We ran DFT-r2SCAN on ordered Al0.75Ga0.25N (Cm) and found that its mean distance from Al to its 4 nearest neighbours is 1.894 Å and its mean distance from Ga to its 4 nearest neighbours is 1.942 Å.